We ran r2SCAN+rVV10 on Sn2(PO4)Cl (P21) (metal: Na, role: cathode) and found that its average discharge voltage to a 1.5 V cutoff vs. Na metal is 2.10 V, its sodium storage capacity with a lower cutoff voltage of 1.5 V is 291 mAh/g and its ΔV/V (Na half-cell, discharged to 1.5 V) is 46 %.